Calculated properties

KCuSe (space group Cmcm, No. 63); HSE; formation energy: -0.80 eV/atom
TaIrPdNi (space group I-4m2); HSE; computed band gap: 0.00 eV
Ca$_2$MgPt$_2$ (space group Immm, No. 71); r²SCAN; volume: 22.0 Å³/atom
Sc$_3$GaCN (space group P$\bar{3}$m1, No. 164); r²SCAN; wavelength (dip in reflectance): 420 nm; reflectance (dip in reflectance): 29 %